{"compound": "YNiInSi2", "space_group": "I-4m2", "method": "HSE06", "volume of the unit cell (Z = 2) [Å³]": 175.1}